First-principles data

| Crystal | Symmetry | Theory | Result |
|---|---|---|---|
| BaMgIn2Sn | Imm2 | r2SCAN meta-GGA | unit cell volume 299.2 Å³; number of atoms in the cell 10 |
| B1 CaSe | - | PET-OMAD-S (machine-learned potential) | unit-cell volume 202.0 Å³; number of formula units Z 4 |
| PbZrSe3 | Amm2 | MACE-MPA-0 (machine-learned potential) | volume of the unit cell 306.3 Å³; number of formula units Z 2 |
| CuCl | P4/nmm | MACE-MPA-0 (machine-learned potential) | conventional cell volume 91.80 Å³; number of atoms in the cell 4 |
| Ti3InN4 | Pm-3m | DFT-LDA | conventional cell volume (Z = 1) 79.58 Å³ |
| VPO4 | Cc | r2SCAN+U | unit cell volume (24 atoms) 238.6 Å³ |
| NbRuRhAl | P4mm | PET-OMat-S (machine-learned potential) | unit cell volume 59.53 Å³; number of atoms in the cell 4 |
| Sr2PtO4 | Cmce | r2SCAN meta-GGA | unit cell volume (28 atoms) 394.2 Å³; volume per atom 14.08 Å³ |
| GdNi4Cd | F-43m | r2SCAN meta-GGA | cell volume V 342.2 Å³; number of formula units Z 4 |
| LaNi4Cu | F-43m | HISS | volume of the unit cell (24 atoms) 338.0 Å³; volume per atom 14.09 Å³ |
| Hf2Co2Cu | P4/mbm | PET-OMat-S (machine-learned potential) | volume of the unit cell (10 atoms) 152.2 Å³ |
| Hf2TaNiSi4 | Pmm2 | r2SCAN meta-GGA | volume of the unit cell (8 atoms) 123.8 Å³; volume per atom 15.47 Å³ |
| Ni2Mo2Si3Ge | P4mm | HSE06 hybrid DFT | cell volume V (8 atoms) 103.1 Å³; volume per atom 12.89 Å³ |
| In2GaSiS3 | P-3m1 | HSE06+D3 | unit cell volume 650.2 Å³; number of formula units Z 4 |
| SnCdSeTe | P4mm | DFT (PBEsol) | volume of the unit cell (Z = 1) 107.8 Å³; volume per atom 26.94 Å³ |
| Tl24Hg7CdBr40 | I-4m2 | HSEsol | cell volume 4563 Å³; number of atoms in the cell 144; volume per atom 31.69 Å³ |